Computed values

Hf₄TiC₅ (space group #166) was studied in r2SCAN (remark: doubtful), where its energy of formation equals -1.09 eV/atom.
Within r2SCAN, SrZrGe₂O₇ (space group #14) is found to have an energy of formation of -2.66 eV/atom.
SrSc₁₈Hf₅N₂₄ (space group #139) was studied in r2SCAN, where its energy of formation equals -2.10 eV/atom.
Within HSE06, AgPbSeBr (space group #129) (remark: doubtful: it includes the strain energy of another functional's geometry) is found to have an energy of formation of -0.23 eV/atom.
Within HSE06, PtSiS (space group #29) is found to have an energy of formation of -0.85 eV/atom.
Within r2SCAN+rVV10, RbTl₂U₃Se₈ (space group #8) is found to have an energy of formation of -1.22 eV/atom.
LaCo₂AlO₅ (space group #14) was studied in r2SCAN+U, where its energy of formation equals -2.52 eV/atom.
NbPt2 (space group Immm) was studied in r2SCAN+rVV10, where its energy of formation equals -0.77 eV/atom.
LaCuSnS3 (space group Pnma) was studied in r2SCAN, where its energy of formation equals -1.25 eV/atom.
Within r2SCAN+rVV10, AgInHfS₄ (space group #74) is found to have an energy of formation of -1.09 eV/atom.
CdZnGeSe₄ (space group #82) was studied in r2SCAN, where its energy of formation equals -0.59 eV/atom.
LaRh₄Sn (space group #216) was studied in r2SCAN, where its energy of formation equals -0.43 eV/atom.
TaNi₆Ga (space group #187) was studied in r2SCAN, where its energy of formation equals -0.26 eV/atom.
Within PBEsol, LiTiSn₂O₆ (space group #87) is found to have an energy of formation of -1.76 eV/atom.
Within r2SCAN, BaYCl₅ (space group #15) is found to have an energy of formation of -2.77 eV/atom.
Within r2SCAN, NiZnSi (space group #129) is found to have an energy of formation of -0.23 eV/atom.